{"formula": "CoSr2LiN2", "sg": "P42/mnm", "xc": "r2SCAN + SOC", "orbital moments (spins along c, Co) [μB]": 0.060, "orbital moments (spins along c, N) [μB]": 0.002, "orbital moments (spins along a, Co) [μB]": 0.042, "orbital moments (spins along a, N) [μB]": 0.000}
{"formula": "KRbBr2", "sg": "Fm-3m", "case": "keeping the RbKCl2 lattice", "xc": "DFT (r2SCAN)", "remark": "without LO-TO splitting", "highest zone-center phonon [cm-1]": 123}
{"formula": "Ca3Zn(SeO3)4", "sg": "I41/a", "xc": "DFT (r2SCAN)", "hole mass (in the ab plane) [m_e]": 3.6, "hole mass (along c) [m_e]": 15}
{"formula": "FeCaSrBaO6", "sg": "F-43m", "xc": "r2SCAN+U", "permittivity at 633 nm (ε1)": 6.1, "permittivity at 633 nm (ε2)": 0.05}
{"formula": "WSi2N4 monolayer/Os(0001)", "xc": "r2SCAN+rVV10", "unrelaxed work of separation [J/m²]": 0.446, "spacing [Å]": 3.443, "work function of the contact [eV]": 5.396, "change of vacuum level on adding the sheet [eV]": -0.920}
{"formula": "ZnNiPr", "sg": "P-62m", "xc": "DFT (r2SCAN)", "bulk modulus [GPa]": 81}
{"formula": "NbBa2OS3", "sg": "Immm", "xc": "DFT (r2SCAN)", "mean Bader basin volume (Ba) [Å³]": 25.4, "mean Bader basin volume (Nb) [Å³]": 12.1, "mean Bader basin volume (O) [Å³]": 14.4, "mean Bader basin volume (S) [Å³]": 28.6}
{"formula": "AlGa2Cu9", "sg": "P4/mmm", "xc": "DFT (r2SCAN)", "states at the Fermi level per eV per atom of its element (Cu 3d)": 0.099, "states at the Fermi level per eV per atom of its element (Ga 4s)": 0.071, "states at the Fermi level per eV per atom of its element (Ga 4p)": 0.51, "states at the Fermi level per eV per atom of its element (Al 3p)": 0.48}